Computed values

DFT-HSE06 gives thallium silver titanium selenide (Tl2Ag2TiSe4) (space group C222, No. 21) a calculated VBM–CBM gap of 1.9 eV.